{"formula": "LaMg₇", "sg": "Immm", "xc": "r2SCAN+rVV10", "density [g/cm³]": 2.59, "cohesive energy [eV/atom]": 2.15, "states at Fermi level [per eV per atom]": 0.426}
{"formula": "TbTeI", "sg": "Pmmn", "xc": "r2SCAN+rVV10", "hole density of states mass [m_e]": 1.1, "effective density of valence states at 300 K [per cm³]": 3e+19, "distance to the next valence band [eV]": 0.11}
{"formula": "Al5Ge", "sg": "Cmmm", "case": "(100) surface", "xc": "DFT-PBEsol", "surface energy [J/m2]": 0.9}
{"formula": "InGaZnO₄", "sg": "P2/m", "case": "Sn(Ga), long-range-ordered alloy", "xc": "DFT-HSE06", "remark": "shallow levels aren't counted", "only stable charge [e]": 1}
{"formula": "Ti₄Fe₅Ga", "sg": "P4/mmm", "xc": "DFT-r2SCAN", "lattice constant a [Å]": 2.933, "lattice constant c [Å]": 14.48, "density [g/cm³]": 7.202, "mean distance to the nearest neighbour [Å]": 2.510}
{"formula": "Bi₂O₂S", "sg": "Pnnm", "xc": "GW (G₀W₀@r2SCAN)", "theoretical band gap [eV]": 1.7}
{"formula": "BaZnGeO₄", "sg": "P6₃", "xc": "DFT-r2SCAN", "theoretical least direct gap [eV]": 3.70}
{"formula": "SrPt3Ge", "sg": "I4mm", "xc": "DFT-r2SCAN", "field gradient Vzz (Sr) [×10²¹ V/m²]": 2.18, "field gradient's asymmetry (Sr)": 0.00, "quadrupole coupling size (Sr) [MHz]": 16.1, "highest NQR line (Sr) [MHz]": 2.68, "field gradient Vzz (Ge) [×10²¹ V/m²]": -9.85, "field gradient's asymmetry (Ge)": 0.00}